Calculated properties

When n-type carriers in SiAs<sub>4</sub>Se<sub>8</sub> (space group F-43m, no. 216) is calculated with HSE06 + spin-orbit coupling, the 900 K Seebeck coefficient when doped to 1e+18 carriers per cubic centimeter is -525 μV K⁻¹, the 900 K Seebeck coefficient when doped to 1e+19 carriers per cubic centimeter is -370 μV K⁻¹, the 900 K Seebeck coefficient when doped to 1e+20 carriers per cubic centimeter is -185 μV K⁻¹ and the 900 K Seebeck coefficient when doped to 1e+21 carriers per cubic centimeter is -52 μV K⁻¹. When n-type carriers in LuAlO<sub>3</sub> (space group I4/mcm, no. 140) is calculated with r2SCAN + spin-orbit coupling, the 900 K Seebeck coefficient when doped to 1e+18 carriers per cubic centimeter is -594 μV K⁻¹, the 900 K Seebeck coefficient when doped to 1e+19 carriers per cubic centimeter is -396 μV K⁻¹, the 900 K Seebeck coefficient when doped to 1e+20 carriers per cubic centimeter is -206 μV K⁻¹ and the 900 K Seebeck coefficient when doped to 1e+21 carriers per cubic centimeter is -64 μV K⁻¹. We ran HSE06 + spin-orbit coupling on holes in Al4(P2S6)3 (space group C2) and found that its 900 K Seebeck coefficient when doped to 1e+18 carriers per cubic centimeter is 774 μV K⁻¹, its 900 K Seebeck coefficient when doped to 1e+19 carriers per cubic centimeter is 576 μV K⁻¹, its 900 K Seebeck coefficient when doped to 1e+20 carriers per cubic centimeter is 378 μV K⁻¹ and its 900 K Seebeck coefficient when doped to 1e+21 carriers per cubic centimeter is 184 μV K⁻¹. When holes in K2ZrO3 (space group Pnma) is calculated with r2SCAN + spin-orbit coupling, the 900 K Seebeck coefficient when doped to 1e+18 carriers per cubic centimeter is 810 μV K⁻¹, the 900 K Seebeck coefficient when doped to 1e+19 carriers per cubic centimeter is 612 μV K⁻¹, the 900 K Seebeck coefficient when doped to 1e+20 carriers per cubic centimeter is 414 μV K⁻¹ and the 900 K Seebeck coefficient when doped to 1e+21 carriers per cubic centimeter is 220 μV K⁻¹. When n-type carriers in K<sub>2</sub>AlF<sub>5</sub> (space group P4/mmm, no. 123) is calculated with HSE06 + spin-orbit coupling, the 900 K Seebeck coefficient when doped to 1e+18 carriers per cubic centimeter is -580 μV K⁻¹, the 900 K Seebeck coefficient when doped to 1e+19 carriers per cubic centimeter is -382 μV K⁻¹ and the 900 K Seebeck coefficient when doped to 1e+20 carriers per cubic centimeter is -194 μV K⁻¹. We ran HSE06 + spin-orbit coupling on n-type carriers in LiBr·H<sub>2</sub>O (space group Cmcm, no. 63) and found that its 900 K Seebeck coefficient when doped to 1e+18 carriers per cubic centimeter is -516 μV K⁻¹, its 900 K Seebeck coefficient when doped to 1e+19 carriers per cubic centimeter is -320 μV K⁻¹ and its 900 K Seebeck coefficient when doped to 1e+20 carriers per cubic centimeter is -142 μV K⁻¹. We ran HSE06 + spin-orbit coupling on holes in CaZnPb (space group P63mc) and found that its 900 K Seebeck coefficient when doped to 1e+18 carriers per cubic centimeter is -55 μV K⁻¹, its 900 K Seebeck coefficient when doped to 1e+19 carriers per cubic centimeter is -55 μV K⁻¹, its 900 K Seebeck coefficient when doped to 1e+20 carriers per cubic centimeter is -50 μV K⁻¹ and its 900 K Seebeck coefficient when doped to 1e+21 carriers per cubic centimeter is 26 μV K⁻¹. When hole carriers in BaLaAuTe<sub>2</sub>S (space group Cmcm, no. 63) is calculated with r2SCAN + spin-orbit coupling (remark: The undoped crystal's own electrons and holes change the coefficient by 10 μV/K or more up to 10¹⁸ per cm³ at 900 K, and the second set's often at heavier doping and lower temperature too. Those values hang on the gap, and on giving electrons and holes the same relaxation time. r2SCAN usually makes a gap too narrow), the 900 K Seebeck coefficient when doped to 1e+18 carriers per cubic centimeter is 606 μV K⁻¹, the 900 K Seebeck coefficient when doped to 1e+19 carriers per cubic centimeter is 446 μV K⁻¹, the 900 K Seebeck coefficient when doped to 1e+20 carriers per cubic centimeter is 263 μV K⁻¹ and the 900 K Seebeck coefficient when doped to 1e+21 carriers per cubic centimeter is 124 μV K⁻¹.